Computed values

Calculations on MgCd2As2 in I41/acd, tetragonal (temperature: 300) with r2SCAN+rVV10 yield a largest eigenvalue of κ_lat (r2SCAN, phonon BTE, T = 300 K) of 0.87 W/(m K), an isotope-pure κph at T = 300 K, averaged over directions (BTE, r2SCAN) of 0.81 W/(m K), a 4ph scattering rate Γ_4ph normalised by the total rate for heat-carrying modes at 300 K (BTE with r2SCAN force constants) of 13.7 %, a cutoff MFP giving half of the total lattice thermal conductivity at 300 K by the BTE with the r2SCAN meta-GGA of 47.6 nm, a κ_lat along the a axis at 300 K from the phonon Boltzmann equation in r2SCAN of 0.87 W/(m K) and a κL along b at 300 K (r2SCAN, phonon BTE) of 0.87 W/(m K).
Calculations on Cu2InAlO4 in P-3m1, trigonal with DFT-r2SCAN yield a largest eigenvalue of κ_lat (r2SCAN, phonon BTE, T = 300 K) of 22.86 W/(m K) and a r2SCAN isotope effect P = (κ_pure − κ_nat)/κ_nat on the lattice thermal conductivity at 300 K of 1.57 %.